Compound  Space group  Method  Remark  Result
TaSe2 (tantalum diselenide)  C2/m, monoclinic  r2SCAN+D4  -  cell volume V (18 atoms) 403.7 Å³
CsCo2MnBr8  R-3  r2SCAN+U+rVV10  -  cell volume V (hexagonal axes, 36 atoms) 1066 Å³; volume per atom 29.60 Å³
Ba3Fe6O6(AsO3)2(AsO4)2  P-1, triclinic  r2SCAN+U  -  cell volume V 495.3 Å³; number of atoms in the cell 33
2H-gallium(II) sulfide  -  DFT (r2SCAN)  -  cell volume V (8 atoms) 180.5 Å³; volume per atom 22.56 Å³
CoNi4Cu5  C2/m, monoclinic  PET-OMat-S (machine-learned potential)  -  cell volume V (Z = 2) 224.7 Å³; volume per atom 11.24 Å³
SrAuBiSe3  P2_1/m, monoclinic  DFT (r2SCAN)  -  cell volume V 319.3 Å³; number of formula units Z 2
K2MnCl4Br2  I4/mmm, tetragonal  PBEsol+U  -  cell volume V 474.5 Å³; number of atoms in the cell 18
Na2(OH)Br  P2_1/m, monoclinic  DFT (PBE)  -  cell volume V 210.1 Å³; number of atoms in the cell 10
Li2AlGaC2  P-4m2, tetragonal  DFT (PBEsol)  doubtful  cell volume V (6 atoms) 59.30 Å³; volume per atom 9.884 Å³
ZrTi2Nb4In  P4mm, tetragonal  r2SCAN+rVV10  -  cell volume V 149.4 Å³; number of atoms in the cell 8; volume per atom 18.68 Å³
Li6Bi7Te14  P-3m1, trigonal  r2SCAN+rVV10  -  cell volume V 803.5 Å³; number of atoms in the cell 27
ErZr3Hg4  Im-3m, cubic  DFT (r2SCAN)  -  cell volume V (16 atoms) 354.7 Å³
Nb4GeC3  P63/mmc  DFT (r2SCAN)  -  cell volume V (Z = 2) 205.1 Å³
Cs3PaS4  Pnma  r2SCAN+rVV10  -  cell volume V (Z = 4) 1236 Å³; volume per atom 38.62 Å³
rock-salt InSe  Fm-3m  DFT (PBEsol)  -  cell volume V (Z = 4) 196.3 Å³
Ca3Au8Sn  R3m, rhombohedral  DFT (r2SCAN)  -  cell volume V (hexagonal axes, Z = 3) 755.6 Å³